First-principles data

Mg₂BaP₂ (P3̄m1, trigonal) / DFT (PBE) / unit cell volume: 126.3 Å³ / number of formula units Z: 1
CuInSn (Cm) / SevenNet-l3i5 (machine-learned potential) (remark: doubtful) / volume of the unit cell (Z = 2): 134.4 Å³
HgPbSeTe (Pmm2, orthorhombic) / DFT (PBEsol) / volume of the conventional unit cell (Z = 1): 147.1 Å³
BeGa2Br4 (P212121) / r²SCAN+rVV10 / cell volume V: 756.6 Å³ / number of formula units Z: 4 / volume per atom: 27.02 Å³
AuLa₄LiO₈ (Cmmm, orthorhombic) / DFT (r2SCAN) / conventional cell volume (28 atoms): 413.3 Å³
In₅Lu₃ (Cmmm, orthorhombic) / HSE12+SOC / unit-cell volume (Z = 2): 393.4 Å³
BiY₃Te₃ (P2₁/m, monoclinic) / r²SCAN+rVV10 / unit cell volume: 476.8 Å³ / number of atoms in the cell: 14
Ni₃P₂ (P4̄m2, tetragonal) / r²SCAN+rVV10 / cell volume (Z = 1): 59.73 Å³ / volume per atom: 11.95 Å³
Pt2Mo-type Ni₂V (Immm, orthorhombic) / MEAM (force field) (remark: doubtful: it relaxed to a cell whose proportions differ from the given one's by over 8%) / volume of the conventional unit cell: 72.85 Å³ / number of formula units Z: 2
PbSn₃Si₂ (Imm2, orthorhombic) / PET-OMat-S (machine-learned potential) / unit cell volume (12 atoms): 381.4 Å³
rutile-type zirconium(IV) oxide (P4₂/mnm, tetragonal) / MS2 / volume of the unit cell: 77.08 Å³ / number of formula units Z: 2
MnRb₂I₅Br (I4mm, tetragonal) / DFT-LDA / unit-cell volume: 624.3 Å³ / number of formula units Z: 2 / volume per atom: 34.68 Å³
hafnium titanate (Cmmm, orthorhombic) / DFT (r2SCAN) / unit cell volume: 137.6 Å³ / number of atoms in the cell: 12
Zn₂HgSeTe₂ (P3m1, trigonal) / PBEsol+U / unit-cell volume (6 atoms): 167.4 Å³
LiAgGeN2 (P-4m2) / DFT-LDA / unit cell volume: 58.48 Å³ / number of formula units Z: 1
Pb₃Na (P6₃/mmc, hexagonal) / DFT-LDA / conventional cell volume: 219.9 Å³ / number of formula units Z: 2 / volume per atom: 27.49 Å³
dithallium selenide (R3̄m, rhombohedral) / DFT (r2SCAN) / unit cell volume (hexagonal axes): 305.8 Å³ / number of atoms in the cell: 9
HgCd₄MgSe₃S₃ (Cm, monoclinic) / AM05 / unit-cell volume (Z = 2): 641.5 Å³
Zn₂Cd₃S₃Se₂ (R3m, rhombohedral) / DFT (r2SCAN) / unit-cell volume (hexagonal axes): 728.8 Å³ / number of formula units Z: 3
Rb2ScInCl6 (Fm-3m) / r²SCAN+rVV10 / unit-cell volume: 1271 Å³ / number of atoms in the cell: 40
SrSn2Bi (Cmcm) / r²SCAN+rVV10 / unit cell volume (Z = 4): 497.1 Å³ / volume per atom: 31.07 Å³
CuCoMn₂Sb₂ (P4̄m2, tetragonal) / DFT (r2SCAN) / cell volume V: 104.6 Å³ / number of formula units Z: 1
Si₂H₆S (P4₂nm, tetragonal) / r²SCAN+rVV10 / conventional cell volume (18 atoms): 273.2 Å³
IrMgSb (F4̄3m, cubic) / mBEEF / unit cell volume: 234.5 Å³ / number of formula units Z: 4 / volume per atom: 19.54 Å³